DFT results

Compound	Space group	System	Method	Remark	Result
BaCaPb intermetallic	P4/nmm	(101) surface, thickness t = 17.8 Å	HSE	-	VBM depth below vacuum 3.80 eV
Al3NP2	P3m1	under 20 GPa pressure	SCAN+rVV10	-	average volume per atom 14.5 A^3/atom
glassy La23.4Hf10.4Al9.5O29.5N27.2	-	-	r2SCAN+rVV10	a learned potential made the glass; this method failed its lab check; its conductivities tend to be low	Allen–Feldman κ at 600 K 0.821 W/m·K
Hf2RhIrBi2 intermetallic	Pm	-	r²SCAN	-	electron effective mass at 10° from the normal to the ab plane 0.067 mₑ; electron effective mass at 10° from the a axis 0.068 mₑ; effective mass of electrons along the crystallographic b axis 0.069 mₑ